Calculated properties

1. trigonal TiSe₂(0001) on top of orthorhombic PbZrO₃(011): r2SCAN+rVV10 with HSE06 band edges (remark: this method failed a lab check: a barrier's change between two metals on one substrate) Schottky barrier Φ_n 2.33 eV, Schottky barrier Φ_p 1.20 eV
2. Zr4Ni3Ir in Pmm2: r2SCAN Drude plasma frequency 3.27 eV, v_F,rms 3.20 ×10⁵ m/s, ρ_0λ product 16.6 ×10⁻¹⁶ Ω m², smallest intraband plasma frequency 2.95 eV, maximum plasma frequency 3.44 eV, ρλ product along the best axis 14.7 ×10⁻¹⁶ Ω m²